{"compound": "LuTa3O9", "space_group": "Pnma, no. 62", "method": "DFT-r2SCAN", "volume [Å³/atom]": 11.5}